Calculated properties

ordered InAs0.5P0.5 (space group P-4m2, No. 115); first-order quasi-harmonic phonons in HSE06 (with r2SCAN's k-mesh correction); Reuss bound on the bulk modulus at 300 K calculated with the HSE06 hybrid functional: 62.0 GPa; coefficient of linear thermal expansion αL at 300 K, averaged over directions (HSE06 hybrid functional): 5.1 ppm/°C; average Grüneisen parameter at 300 K (HSE06): 0.67; constant-pressure heat capacity Cp at 300 K (HSE06): 46.4 J/(mol K); HSE06-calculated thermal pressure slope αV·KT at 300 K: 0.96 MPa/K; mean atomic volume at 300 K from the HSE06 hybrid functional with lattice vibrations included: 27.21 Å^3/atom
orthorhombic dysprosium orthoaluminate (DyAlO3); first-order quasi-harmonic phonons in HSE06 (with r2SCAN's k-mesh correction); Reuss bound on the bulk modulus at 300 K calculated with the HSE06 hybrid functional: 203.2 GPa; mean linear thermal expansion coefficient from 300 to 1000 K calculated with HSE06: 8.7 ppm/°C; coefficient of linear thermal expansion αL at 300 K, averaged over directions (HSE06 hybrid functional): 7.0 ppm/°C; average Grüneisen parameter at 300 K (HSE06): 1.46; constant-pressure heat capacity Cp at 300 K (HSE06): 92.0 J/(mol K); HSE06-calculated thermal pressure slope αV·KT at 300 K: 4.32 MPa/K
magnesium hafnate (MgHfO3) (space group R3c, No. 161); first-order quasi-harmonic phonons in HSE06 (with r2SCAN's k-mesh correction); Reuss bound on the bulk modulus at 300 K calculated with the HSE06 hybrid functional: 166.5 GPa; mean linear thermal expansion coefficient from 300 to 1000 K calculated with HSE06: 9.06 ppm/°C; coefficient of linear thermal expansion αL at 300 K, averaged over directions (HSE06 hybrid functional): 7.5 ppm/°C; average Grüneisen parameter at 300 K (HSE06): 1.37; constant-pressure heat capacity Cp at 300 K (HSE06): 96.0 J/(mol K); HSE06-calculated thermal pressure slope αV·KT at 300 K: 3.78 MPa/K
magnesium zirconium trioxide (MgZrO3) (space group R3c, No. 161); first-order quasi-harmonic phonons in HSE06 (with r2SCAN's k-mesh correction); Reuss bound on the bulk modulus at 300 K calculated with the HSE06 hybrid functional: 158.6 GPa; mean linear thermal expansion coefficient from 300 to 1000 K calculated with HSE06: 9.6 ppm/°C; coefficient of linear thermal expansion αL at 300 K, averaged over directions (HSE06 hybrid functional): 8.0 ppm/°C; average Grüneisen parameter at 300 K (HSE06): 1.40; constant-pressure heat capacity Cp at 300 K (HSE06): 96.0 J/(mol K); HSE06-calculated thermal pressure slope αV·KT at 300 K: 3.84 MPa/K